formula & symmetry & functional & ΔE$_{f}$ [eV/atom] & measured \\
\hline
HfGe2Te4Se & Cmcm & r2SCAN+rVV10 & -0.5 & - \\
lithium protactinium selenide (Li$_{2}$PaSe$_{3}$) & Immm & r2SCAN+rVV10 & -1.5 & - \\
NdFe4P12 & Im-3 & DFT-PBE & -0.6 & - \\
potassium sodium selenide (KNaSe$_{3}$) & Cmc2$_{1}$ & DFT-PBE & -0.7 & - \\
In$_{2}$Na$_{2}$S$_{6}$Si & I$\bar{4}$2d & r2SCAN+rVV10 & -1.0 & - \\
magnesium copper silicide (MgCu$_{2}$Si$_{2}$) & I4/mmm & DFT-r2SCAN & -0.1 & - \\
sodium samarium selenide (NaSmSe$_{2}$) & R$\bar{3}$m & r2SCAN+rVV10 & -2.0 & - \\
manganese indium chloride (MnInCl$_{3}$) & Pm$\bar{3}$m & r2SCAN+U & -1.4 & - \\
HoInCl6 & F222 & r2SCAN+rVV10 & -2.1 & - \\
CsHg2 & Imma & DFT-PBEsol & -0.2 & - \\
chalcopyrite GeP$_{2}$Zn & I$\bar{4}$2d & r2SCAN+rVV10 & -0.3 & formation enthalpy -96.7 kJ/mol \\
W-Al compound W$_{2}$Al & P$\bar{3}$m1 & DFT-PBE & 0.0 & - \\
BrIRa & P4/nmm & r2SCAN+rVV10 & -2.3 & - \\
AlNbRu2 & P4/mmm & DFT-PBEsol & -0.6 & - \\
thallium iron fluoride (TlFeF$_{4}$) & P4/mbm & r2SCAN+U & -2.4 & - \\
Sr2BeSi3 & P3m1 & DFT-r2SCAN & -0.4 & - \\
CHfSiV & P4/mmm & PET-OMat-S (machine-learned potential) & 0.2 & - \\
ClPdTe & Pnma & HSEsol & -0.6 & - \\
KMgBi & P4/nmm & SevenNet-0 (machine-learned potential) & -0.5 & - \\
copper mercury telluride (CuHg$_{3}$Te$_{4}$) & I$\bar{4}$2m & DFT-PBE & -0.1 & - \\
BP$_{2}$TaW$_{2}$ & Amm2 & DFT-PBE & -0.5 & - \\
calcium palladium silicide (Ca$_{2}$Pd$_{3}$Si) & R$\bar{3}$m & DFT-r2SCAN & -0.8 & - \\
Mg5CdTe2O12 & P1 & PBE0 & -2.0 & - \\
iron ruthenium fluoride (FeRuF$_{8}$) & C2/m & DFT-r2SCAN & -2.2 & - \\